Calculations on Cu2HgGeTeSe3 [Cm] with r2SCAN + SOC (remark: The undoped crystal's own electrons and holes change the coefficient by 10 μV/K or more up to 10¹⁹ per cm³ at 300 K, up to 10²⁰ at 600 K and up to 10²⁰ at 900 K, and the second set's often at heavier doping and lower temperature too. Those values, of which some even have their sign reversed, hang on the overlap, and on giving electrons and holes the same relaxation time. r2SCAN can close a real gap. HSE06 gives these bands a gap of 0.38 eV) yield an intrinsic conductivity normalised by the scattering time τ along the axis of highest σ at room temperature of 1.7 ×10¹⁸ per Ω m s, an intrinsic conductivity normalised by the scattering time τ along the axis of highest σ at 600 K of 4.3 ×10¹⁸ per Ω m s, an intrinsic conductivity normalised by the scattering time τ along the axis of highest σ at 900 K of 8.1 ×10¹⁸ per Ω m s, a σ/τ (no doping, second principal direction, T = 300 K) of 1.5 ×10¹⁸ per Ω m s, a σ/τ (no doping, second principal direction, T = 600 K) of 3.4 ×10¹⁸ per Ω m s and a σ/τ (no doping, second principal direction, T = 900 K) of 6.2 ×10¹⁸ per Ω m s.
With r2SCAN + SOC, we obtain for Sr3Si2P4 [C2/c] (remark: The undoped crystal's own electrons and holes change the coefficient by 10 μV/K or more up to 10¹⁸ per cm³ at 900 K, and the second set's often at heavier doping and lower temperature too. Those values hang on the gap, and on giving electrons and holes the same relaxation time. r2SCAN usually makes a gap too narrow. HSE06 gives these bands a gap of 1.56 eV) an undoped electrical conductivity over relaxation time at 600 K of 8.3e-05 ×10¹⁸ per Ω m s and an undoped electrical conductivity over relaxation time at 900 K of 0.0071 ×10¹⁸ per Ω m s.
Calculations on cubic antiperovskite Sr3PN with HSE06 + SOC yield an undoped electrical conductivity over relaxation time at 600 K of 2e-05 ×10¹⁸ per Ω m s and an undoped electrical conductivity over relaxation time at 900 K of 0.0025 ×10¹⁸ per Ω m s.
Calculations on ScIrSi [Pnma] with HSE06 + SOC yield an intrinsic σ/τ along the a axis at room temperature of 12 ×10¹⁸ per Ω m s, an intrinsic σ/τ along the a axis at 600 K of 14 ×10¹⁸ per Ω m s, an intrinsic σ/τ along the a axis at 900 K of 18 ×10¹⁸ per Ω m s, a conductivity-to-relaxation-time ratio (undoped, b direction, 300 K) of 21 ×10¹⁸ per Ω m s, a conductivity-to-relaxation-time ratio (undoped, b direction, 600 K) of 27 ×10¹⁸ per Ω m s and a conductivity-to-relaxation-time ratio (undoped, b direction, 900 K) of 34 ×10¹⁸ per Ω m s.
Calculations on AgCd2GaO4 [I-42m] with HSE06 + SOC yield an intrinsic σ/τ along the a axis at 600 K of 0.00046 ×10¹⁸ per Ω m s, an intrinsic σ/τ along the a axis at 900 K of 0.025 ×10¹⁸ per Ω m s, an undoped electrical conductivity over relaxation time along the c axis at 600 K of 0.00044 ×10¹⁸ per Ω m s and an undoped electrical conductivity over relaxation time along the c axis at 900 K of 0.024 ×10¹⁸ per Ω m s.
With r2SCAN + SOC, we obtain for Cu2O [Cmcm] (remark: The undoped crystal's own electrons and holes change the coefficient by 10 μV/K or more up to 10¹⁸ per cm³ at 600 K and up to 10¹⁹ at 900 K, and the second set's often at heavier doping and lower temperature too. Those values, of which some even have their sign reversed, hang on the gap, and on giving electrons and holes the same relaxation time. r2SCAN usually makes a gap too narrow. HSE06 gives these bands a gap of 1.89 eV) an undoped electrical conductivity over relaxation time at 600 K of 0.013 ×10¹⁸ per Ω m s and an undoped electrical conductivity over relaxation time at 900 K of 0.23 ×10¹⁸ per Ω m s.
Calculations on LiMoS2 [P-1] with r2SCAN + SOC (remark: The undoped crystal's own electrons and holes change the coefficient by 10 μV/K or more up to 10¹⁹ per cm³ at 900 K, and the second set's often at heavier doping and lower temperature too. Those values hang on the gap, and on giving electrons and holes the same relaxation time. r2SCAN usually makes a gap too narrow. HSE06 gives these bands a gap of 1.59 eV) yield an undoped electrical conductivity over relaxation time at 600 K of 0.00025 ×10¹⁸ per Ω m s and an undoped electrical conductivity over relaxation time at 900 K of 0.014 ×10¹⁸ per Ω m s.
Calculations on TlSe-type In0.5Ga0.5Te with HSE06 + SOC yield an intrinsic σ/τ along the a axis at room temperature of 1.3 ×10¹⁸ per Ω m s, an intrinsic σ/τ along the a axis at 600 K of 4.3 ×10¹⁸ per Ω m s, an intrinsic σ/τ along the a axis at 900 K of 8.1 ×10¹⁸ per Ω m s, an undoped electrical conductivity over relaxation time along the c axis at room temperature of 0.40 ×10¹⁸ per Ω m s, an undoped electrical conductivity over relaxation time along the c axis at 600 K of 1.4 ×10¹⁸ per Ω m s and an undoped electrical conductivity over relaxation time along the c axis at 900 K of 3.4 ×10¹⁸ per Ω m s.